Computed values

Ba2Ag3Au4In (P-4m2) was studied in r2SCAN meta-GGA, where its hull distance equals 82 meV per atom, its cohesive energy of the solid equals 3.33 eV/atom, its DOS at the Fermi level equals 0.32 per eV per atom, its bare linear specific-heat coefficient γ_b equals 7.5 mJ/(mol K²), its volumetric mass density equals 9.87 g/cm^3 and its E_form (SOC) equals -0.443 eV/atom.
Within r²SCAN+rVV10, La2GaAs (Cmcm) is found to have a hull distance of 24 meV per atom, a cohesive energy of the solid of 4.87 eV/atom, a DOS at the Fermi level of 0.53 per eV per atom, a bare linear specific-heat coefficient γ_b of 4.96 mJ/(mol K²) and a volumetric mass density of 5.98 g/cm^3.